Simulation summary

monoclinic hafnium oxide, complex formed by an In substitutional on Hf and a Ti substitutional on Hf by DFT (r2SCAN) → lowest obtained energy ΔE_min at 4.54 Å defect spacing and charge -1, measured from the closest-pair configuration 0.14 eV